Q: What does HSE06 give for N replacing O in karrooite (magnesium dititanate) (8f (0, 0.31, 0.06))?
A: The (+3/+2) CTL above the VBM is 1.83 eV and the (+3/+2) CTL below the CBM is 2.65 eV.